DFT results

LiSnSb (P3m1) | vdW-DF-C09 (remark: doubtful: it relaxed to a cell whose proportions differ from the given one's by over 8%) | unit cell volume: 79.44 Å³ | number of formula units Z: 1
Re3Mn3Pt2 (P-6m2) | LDA | unit cell volume (8 atoms): 104.0 Å³